First-principles data

| formula | symmetry | system | functional | remark | result |
|---|---|---|---|---|---|
| KRbGd2Se2S2 | Pm | 2 + 2 superlattice | HSE | - | largest single-site spin moment (m_max) 7.021 Bohr magnetons |
| Sc6CoNi3Zn2 | I4mm | - | PET-OMat-S (machine-learned potential) | - | bulk modulus B 92 GPa |
| ErSeI | Pmmn | two-dimensional crystal, 1 layer | rVV10 | not the ground state | work function Φ 6.25 eV |
| CaPd4O8 | R-3m | - | MACE-MPA-0 (machine-learned potential) | - | formation energy per atom -0.92 eV per atom |
| CdGaSbS | R3m | -0.8% biaxial strain in the (11-20) plane | HSE03 | - | calculated band gap 0.71 eV |
| CuNb2O6 | P-1 | - | r2SCAN and HSE06 | - | ν of the strongest IR band 514 cm^-1; integrated molar absorption coefficient of the strongest IR band 3021 km/mol; total integrated IR intensity 11133 km/mol; largest ω_LO among the polar modes 932 cm^-1 |
| La2AgGaSe5 | Cmc21 | - | r2SCAN+rVV10 | - | convex hull distance ΔE_hull 25 meV per atom; cohesive energy (E_coh) 4.64 eV per atom; density 6.34 g/cm³ |
| Zr2PdAu | P4/mmm | - | r²SCAN | - | d_NN(Zr–Au) 2.95 Å; d_NN(Zr–Pd) 2.95 Å |